Simulation summary

TiP (titanium phosphide) (space group P63/mmc)
functional: PBEsol
unit cell volume (Z = 2): 61.32 Å³
volume per atom: 15.33 Å³

wurtzite CdTe (space group P63mc)
functional: HSE06
unit cell volume (4 atoms): 141.5 Å³